KCu4P2 (R-3m) was studied in r2SCAN, where its cell volume per atom equals 16.5 Å3/atom.